| Formula | Space group | Theory | Result |
|---|---|---|---|
| CeSnOSe₂ | P4/nmm, No. 129 | r2SCAN+rVV10 | site-resolved magnetic moment (Ce) 0.61 Bohr magnetons; site-resolved magnetic moment (O) -0.03 Bohr magnetons |
| Cs₃ScU₂Te₆ | C2/m, No. 12 | r2SCAN+rVV10 | site-resolved magnetic moment (Sc) 0.06 Bohr magnetons; site-resolved magnetic moment (U) 2.81 Bohr magnetons |